When a ZnPtF6(01-12) [R-3]/ZrS3(001) [P2_1/m] junction is calculated with r2SCAN+rVV10, the interfacial work of separation is 0.20 J/m^2, the shortest film–substrate distance is 2.80 Å and the interface dipole is 0.32 eV.

When N-terminated TaN(11−21) (ε-TaN type) covered by K(110) is calculated with r2SCAN+rVV10, the interfacial work of separation is 1.21 J/m^2, the effective work of adhesion min(W_sep, 2γ_metal) is 0.26 J/m^2, the wetting angle is 0 degrees and the equilibrium interface separation d_eq is 1.41 Å.

We ran r2SCAN+rVV10 on a LaInO3(110) [Pnma]/FeP2(001) [Pnnm] junction and found that its interfacial work of separation is 2.04 J/m^2, its shortest film–substrate distance is 1.65 Å and its interface dipole is -0.983 eV.

We ran r2SCAN+rVV10 on Cmcm ZrSi(010) on Pnma NiSi(001) and found that its interfacial work of separation is 2.80 J/m^2, its shortest film–substrate distance is 2.24 Å and its contact potential across the interface is -0.0158 eV.

When Pnma IrSi(101) on F-43m InAs(110) is calculated with r2SCAN+rVV10 (remark: this method failed a lab check: work of separation), the interfacial work of separation is 1.48 J/m^2.

We ran r2SCAN+rVV10 on wurtzite-structured ZnO(11−20) covered by Pt3Sn(111) (remark: this method failed a lab check: a work of adhesion's change between two substrates) and found that its interfacial work of separation is 1.62 J/m^2, its effective work of adhesion min(W_sep, 2γ_metal) is 1.62 J/m^2 and its wetting angle is 93 degrees.

We ran r2SCAN+rVV10 on Bi(0001) on Ga2O3(01−12) (corundum structure) (remark: this method failed a lab check: a work of adhesion's change between two substrates) and found that its interfacial work of separation is 0.520 J/m^2, its effective work of adhesion min(W_sep, 2γ_metal) is 0.518 J/m^2 and its wetting angle is 48.2 degrees.

We ran r2SCAN+rVV10 on an YB6(110) [Pm-3m]/GeO2(110) [P4_2/mnm] junction (remark: this method failed a lab check: work of separation) and found that its interfacial work of separation is 1.87 J/m^2.

When a NbSe2(0001) [P6_3/mmc]/Pd20Te7(10-11) [R-3] junction is calculated with r2SCAN+rVV10, the interfacial work of separation is 1.13 J/m^2, the shortest film–substrate distance is 2.43 Å and the contact potential across the interface is 0.83 eV.

When a Ni2Si(101) [Pnma]/Bi2Te2S(0001) [R-3m] junction is calculated with r2SCAN+rVV10 (remark: this method failed a lab check: work of separation), the interfacial work of separation is 0.97 J/m^2.

When a NbRu(101) [P4/mmm]/PbBrF(001) [P4/nmm] junction is calculated with r2SCAN+rVV10 (remark: this method failed a lab check: work of separation), the interfacial work of separation is 0.784 J/m^2.

When P63/mmc Re(0001) on Fm-3m CaS(100), fit 2 is calculated with r2SCAN+rVV10 (remark: this method failed a lab check: work of separation), the interfacial work of separation is 1.32 J/m^2.